C14H12Co3N2O12 (space group P-1), at 300 K by r2SCAN+rVV10 => a-axis lattice thermal conductivity of a single 100 nm grain 2.3 W/m·K, b-axis lattice thermal conductivity of a single 100 nm grain 2.0 W/m·K, single-grain lattice thermal conductivity κl (c axis, 100 nm grain) 2.6 W/m·K
Ti2Nb5Rh (space group Pbam) by r2SCAN => imaginary part of the dielectric constant due to interband transitions at 3 eV 18, imaginary part of the dielectric constant due to interband transitions at 5 eV 13